DFT results

monoclinic C8H14ClNO [No. 4] was studied in r2SCAN+rVV10, where its elastic constant (C46) equals 0.3 GPa. C9H12INO3 [P21] was studied in r2SCAN+rVV10, where its elastic constant (C11) equals 25.1 GPa, its elastic constant (C12) equals 17.7 GPa, its elastic constant (C13) equals 11.3 GPa, its elastic constant (C22) equals 26.2 GPa, its elastic constant (C23) equals 12.6 GPa and its elastic constant (C33) equals 17.2 GPa.